Task: estimate the r²SCAN result for CO2V6 (P-31m) (in the unit cell of Ti6CO2) (remark: doubtful).
Answer: bulk resistivity at room temperature 137.6 micro-ohm cm